Computed values

Q: What does a fit to the RPA's screening (on r2SCAN's bands) give for Y2CF2 (P-3m1)?
A: The inverse range of the dielectric screening is 1.36 Å⁻¹.

Q: What does a fit to the RPA's screening (on r2SCAN's bands) give for anti-bixbyite Be3N2?
A: The inverse range of the dielectric screening is 1.48 Å⁻¹.